Calculated properties

half-Heusler ZrIrAs by r2SCAN, harmonic, at constant volume => r²SCAN-calculated harmonic lattice heat capacity C_v at 298 K 70.5 J/(mol K)
NbCoGa2 (P4/mmm) by PBEsol+DMFT => Sommerfeld parameter γ 9.784 mJ/(mol K²)
ScZr2Ir (Immm) by r2SCAN => E_above_hull 86 meV/atom, atomisation energy per atom 6.17 eV per atom, DOS(E_F) 0.75 per eV per atom, bare linear specific-heat coefficient γ_b 7.12 mJ/(mol K²), density 8.56 g cm⁻³, ΔE_f with SOC -0.537 eV per atom
Y2Co4Si3P (P4mm) by r2SCAN => E_above_hull 9 meV/atom, atomisation energy per atom 5.29 eV per atom, DOS(E_F) 0.44 per eV per atom, bare linear specific-heat coefficient γ_b 10.4 mJ/(mol K²), density 6.15 g cm⁻³
As2Te3O11 (P-1) by r2SCAN+rVV10 => C_v(50 K) 58 J/(mol K), C_v(100 K) 133 J/(mol K), C_v(200 K) 237 J/(mol K), C_v(298 K) 296 J/(mol K), C_v(600 K) 365 J/(mol K), C_v(1000 K) 386 J/(mol K)
Ba2NpRuO6 (Fm-3m) by r2SCAN+U => E_above_hull 0.0 meV/atom, DOS(E_F) 0.21 per eV per atom, bare linear specific-heat coefficient γ_b 5.0 mJ/(mol K²), density 7.94 g cm⁻³, N(E_F) with SOC 0.21 per eV per atom
V2Te (P4/nmm) by PBEsol+DMFT => Sommerfeld parameter γ 9.516 mJ/(mol K²)
W2NiPt8 (C2/m) by r2SCAN => E_above_hull 63 meV/atom, atomisation energy per atom 6.20 eV per atom, DOS(E_F) 0.84 per eV per atom, bare linear specific-heat coefficient γ_b 21.9 mJ/(mol K²), density 20.04 g cm⁻³, ΔE_f with SOC -0.179 eV per atom
amorphous 77.8SnO2·11.1In2O3·11.1ZnO by r2SCAN+rVV10 (remark: a learned potential made the glass) => vibrational entropy at 300 K 2.47 k_B per atom, E_ZPE 66.4 meV/atom
SrMgGe (P4/nmm) by r2SCAN => phonon contribution to the entropy (T = 50 K) 11.7 J/(mol K), phonon contribution to the entropy (T = 100 K) 38.4 J/(mol K), phonon contribution to the entropy (T = 200 K) 80.1 J/(mol K), phonon contribution to the entropy (T = 298 K) 107.7 J/(mol K), phonon contribution to the entropy (T = 600 K) 158.4 J/(mol K), phonon contribution to the entropy (T = 1000 K) 196.5 J/(mol K)
CeRh2P2 (P4/nmm) by r2SCAN => E_above_hull 0.0 meV/atom, atomisation energy per atom 5.56 eV per atom, DOS(E_F) 0.59 per eV per atom, bare linear specific-heat coefficient γ_b 6.95 mJ/(mol K²), density 8.23 g cm⁻³
ZrRuB4 (Pbam) by r2SCAN => E_above_hull 33 meV/atom, atomisation energy per atom 6.78 eV per atom, DOS(E_F) 0.24 per eV per atom, bare linear specific-heat coefficient γ_b 3.42 mJ/(mol K²), density 6.86 g cm⁻³